Simulation summary

Task: estimate the PET-OMAD-S (machine-learned potential) result for GaAlN2 [No. 8].
Answer: ΔE_f -1.0 eV/atom